DFT results

Formula	Symmetry	Functional	Crystal density [g/cm^3]	Formation energy ΔE_cp relative to the most competing phases [meV/atom]	E_coh [eV/atom]	DOS(E_F) [per eV per atom]
ZrTiGe₂N₅	C2/m, no. 12	r2SCAN	5.63	79	5.59	0.14